First-principles data

| Formula | Symmetry | Theory | Result |
|---|---|---|---|
| Mn4MgSeTe4 | No. 160 | r²SCAN | unit cell volume (hexagonal axes, Z = 3) 938.3 Å³; volume per atom 31.28 Å³ |
| AlIr3Si3 | No. 92 | r²SCAN | unit cell volume (Z = 4) 421.1 Å³ |
| AlCoIrTi | No. 216 | HSE06 | unit cell volume (Z = 4) 216.7 Å³ |
| AgSc3Sb2Te2 | No. 160 | r²SCAN | unit cell volume (hexagonal axes, 24 atoms) 654.5 Å³ |
| BiSnTe3 | No. 148 | PBEsol+D3(BJ) | unit cell volume (hexagonal axes) 964.3 Å³; number of atoms in the cell 30 |
| AuCdI3 | No. 146 | PBE | unit cell volume (hexagonal axes, 45 atoms) 3033 Å³ |
| TaTl3Te4 | No. 217 | PET-OMat-S (machine-learned potential) | unit cell volume (16 atoms) 604.5 Å³ |
| GaNiBO4 | No. 62 | PBE+U | unit cell volume 261.8 Å³; number of atoms in the cell 28 |
| NiNa2KSi3 | No. 63 | r2SCAN+rVV10 | unit cell volume 643.2 Å³; number of formula units Z 4 |
| Ga4SbAs2P | No. 111 | GFN1-xTB (tight binding) | unit cell volume 198.6 Å³; number of formula units Z 1; volume per atom 24.82 Å³ |
| Cs2ZnSnS4 | C2 | r2SCAN+rVV10 | unit cell volume (16 atoms) 505.3 Å³ |
| InPdCa2 | No. 65 | r²SCAN | unit cell volume (8 atoms) 198.2 Å³ |
| La3ZnO | Pm-3m | WC | unit cell volume (5 atoms) 122.0 Å³ |
| Pb6S5Se | No. 164 | r²SCAN | unit cell volume 325.3 Å³; number of formula units Z 1 |
| Lu2Pb4O7 | No. 45 | r2SCANh | unit cell volume 976.0 Å³; number of formula units Z 4; volume per atom 18.77 Å³ |
| Ga3Sb17 | No. 8 | r2SCAN+rVV10 | unit cell volume 1198 Å³; number of atoms in the cell 40 |
| CoFeBeSi | No. 216 | SevenNet-0 (machine-learned potential) | unit cell volume 155.6 Å³; number of formula units Z 4; volume per atom 9.726 Å³ |
| CrNa2Cl4 | No. 14 | r2SCAN+U | unit cell volume 315.7 Å³; number of atoms in the cell 14 |
| Pb2ZrTiO6 (PZT 50/50) | No. 107 | PBE | unit cell volume 292.5 Å³; number of atoms in the cell 20; volume per atom 14.62 Å³ |
| IrAsO5 | No. 12 | r2SCAN+rVV10 | unit cell volume (Z = 4) 367.1 Å³ |
| In4BP5 | Cm | PET-OMAD-S (machine-learned potential) | unit cell volume (Z = 2) 439.7 Å³ |
| YGeO | No. 129 | r²SCAN | unit cell volume 111.0 Å³; number of atoms in the cell 6 |
| SnPbCs2I6 | No. 26 | PBE | unit cell volume 973.0 Å³; number of atoms in the cell 20 |
| scheelite-type barium molybdate | - | r²SCAN | unit cell volume 402.3 Å³; number of formula units Z 4 |